Calculated properties

At the r2SCAN+rVV10 level, CdCN2 (cadmium cyanamide) [R3m, #160] shows a cell volume (hexagonal axes, 60 atoms) of 780.6 Å³.
According to vdW-DF-C09, Sn4SSeTe2 [Pmm2, #25] has a cell volume of 231.8 Å³ and a number of formula units Z of 1.
According to r2SCAN+rVV10, Tl3LaCe2Se6 [C2/m] has a cell volume of 749.5 Å³, a number of formula units Z of 2 and a volume per atom of 31.23 Å³.
At the r2SCAN+rVV10 level, Bi3InSe6 [Pm] shows a cell volume (Z = 1) of 281.6 Å³.
According to r²SCAN, MnLiNaBr4 [I-4, #82] has a cell volume (Z = 2) of 452.4 Å³.
At the SevenNet-0 (machine-learned potential) level, Al3Cu2Ni [Imma] shows a cell volume (Z = 4) of 359.3 Å³.
At the r²SCAN level, Au4La2Rb [I4/mmm, #139] shows a cell volume of 394.7 Å³ and a number of atoms in the cell of 14.
According to r2SCAN+rVV10, Cs2TeSeS [Cc] has a cell volume of 740.8 Å³, a number of atoms in the cell of 20 and a volume per atom of 37.04 Å³.
According to r2SCAN+rVV10, wurtzite AlAs [P63mc] has a cell volume of 90.92 Å³ and a number of formula units Z of 2.
At the HSE12s level, In5Ir2 [C2/c, #15] shows a cell volume (28 atoms) of 571.9 Å³.
At the PET-OMAD-S (machine-learned potential) level, Sn5CdS6 [C2/m] shows a cell volume (Z = 2) of 552.4 Å³.
According to CAM-B3LYP, AgAlS2 (silver aluminum disulfide) [P-4m2, #115] has a cell volume (4 atoms) of 85.97 Å³ and a volume per atom of 21.49 Å³.
According to HISS, AlTl2AgF6 [Fm-3m, #225] has a cell volume (40 atoms) of 623.6 Å³.
According to PBEsol, Al2Ga3AsSb4 [Imm2, #44] has a cell volume of 553.2 Å³ and a number of atoms in the cell of 20.
At the MACE-MPA-0 (machine-learned potential) level, Al2Ni8P [Immm, #71] shows a cell volume of 255.5 Å³ and a number of formula units Z of 2.
At the PET-MAD-S 1.6 (machine-learned potential) level, Sn5PbC6 [P3m1, #156] shows a cell volume (Z = 1) of 197.4 Å³.